DFT results

Compound & Space group & Theory & Result \\
\hline
Cd4STe3 & P-43m & r²SCAN+D3(BJ) & unit cell volume (8 atoms) 254.1 Å³; volume per atom 31.76 Å³ \\
PbTe & P6$_3$/mmc, no. 194 & LDA & unit cell volume (Z = 2) 132.7 Å³; volume per atom 33.18 Å³ \\
InAgBa$_4$Se$_6$ & P2$_1$/c, no. 14 & r²SCAN+rVV10 & unit cell volume 1484 Å³; number of formula units Z 4 \\
YCuIn & P-62m & r²SCAN+D3(BJ)-ATM & unit cell volume 186.1 Å³; number of formula units Z 3 \\
Ni$_3$Nb$_2$Si Laves phase & - & r2SCAN & unit cell volume 155.2 Å³; number of atoms in the cell 12 \\
GaAg & R$\bar{3}$m, no. 166 & MACE-MPA-0 (machine-learned potential) & unit cell volume (hexagonal axes, 6 atoms) 106.0 Å³ \\
rhombohedral LiBa4MnWTeO12 & R3m, no. 160 & r²SCAN+U & unit cell volume (hexagonal axes, 120 atoms) 1678 Å³ \\
Ba7Hf6Nb2O24 & R-3m & HSE06 & unit cell volume (hexagonal axes) 1693 Å³; number of atoms in the cell 117 \\
CeAg2UO2Te2 & P4mm & r2SCAN & unit cell volume 173.0 Å³; number of formula units Z 1 \\
Bi$_2$BaO$_4$ & R$\bar{3}$m, no. 166 & optB88-vdW & unit cell volume (hexagonal axes, Z = 3) 450.3 Å³ \\
B$_8$S$_{16}$ & P2$_1$/c, no. 14 & r²SCAN+rVV10 & unit cell volume 997.0 Å³; number of atoms in the cell 48 \\
GeSb$_2$SeTe$_3$ & R3m, no. 160 & LDA & unit cell volume (hexagonal axes, Z = 3) 588.1 Å³ \\
NbVLi$_2$O$_6$ & R$\bar{3}$, no. 148 & PBEsol & unit cell volume (hexagonal axes, 30 atoms) 298.3 Å³ \\
Ga$_{12}$ZnBa$_4$Ge$_4$P$_6$ & I$\bar{4}$3m, no. 217 & r2SCAN & unit cell volume (54 atoms) 1183 Å³ \\
Al2Te2BrI & P1 & rVV10 & unit cell volume 214.6 Å³; number of atoms in the cell 6 \\
LiBiO2(OH)2 & Pm & r²SCAN+rVV10 & unit cell volume 82.80 Å³; number of atoms in the cell 8; volume per atom 10.35 Å³ \\